formula, symmetry, case, method, V/N [Å3/atom]
CrCu2ZnN, P4/mmm, -4.5% biaxial strain in the (001) plane, DFT-PBEsol, 11
BaSrAt4, P-3m1, 1 + 1 superlattice, rev-vdW-DF2, 51
Ba2TiSnO6, Fm-3m, -, PET-OMat-S+D3(BJ) (machine-learned potential), 14
Rb2TeF8, Imm2, -, DFT-r2SCAN, 17